Computed values

With DFT-HSE06, we obtain for C8H7BF4O2Si [P-1, triclinic] a calculated band gap of 4.55 eV.